Calculations on a (10-10)-cut slab of MgLaPd2Ge2 (ca. 8 Å thick, in the ordered crystal's own setting, outermost Pd sites occupied by Pt) with rev-vdW-DF2 yield a calculated energy gap of 0.00 eV.